DFT results

1. MnTi2Te4 (space group C2/m): r2SCAN magnitude of the Ti quadrupole coupling constant 15.9 MHz, position of the highest-frequency peak in the titanium NQR spectrum 3.40 MHz
2. Pd<sub>4</sub>Sc<sub>5</sub>Si<sub>6</sub> (space group #71): r2SCAN lattice vibrational free energy at 50 K 42 meV per atom, lattice vibrational free energy at 100 K 40 meV per atom, lattice vibrational free energy at 200 K 27 meV per atom, lattice vibrational free energy at 298 K 4 meV per atom, lattice vibrational free energy at 600 K -107 meV per atom, lattice vibrational free energy at 1000 K -313 meV per atom